Calculated properties

PBE gives PdPtSi (space group No. 189) a volume of the unit cell of 132.4 Å³, a number of atoms in the cell of 9 and a volume per atom of 14.71 Å³.
r2SCAN+SOC predicts that Ta2PtSiGe (space group No. 87) has a conventional cell volume (40 atoms) of 618.4 Å³ and a volume per atom of 15.46 Å³.
r2SCAN gives ScGeS3 (space group No. 148) a unit-cell volume (hexagonal axes, Z = 6) of 680.7 Å³.
PBEsol predicts that PuSi (space group Pnma) has a unit cell volume of 167.4 Å³ and a number of atoms in the cell of 8.
r2SCAN predicts that CuMgGe3N5 (space group No. 63) has a cell volume (40 atoms) of 504.4 Å³.
WC gives SrCa2Ga3 (space group No. 123) a unit cell volume of 151.0 Å³ and a number of formula units Z of 1.
r2SCAN+D3(BJ) predicts that LuSnSbO6 (space group No. 149) has a volume of the unit cell of 113.4 Å³ and a number of formula units Z of 1.
PET-MAD-S 1.6 (machine-learned potential) predicts that GeC (space group No. 160) has a cell volume (hexagonal axes) of 357.6 Å³ and a number of formula units Z of 15.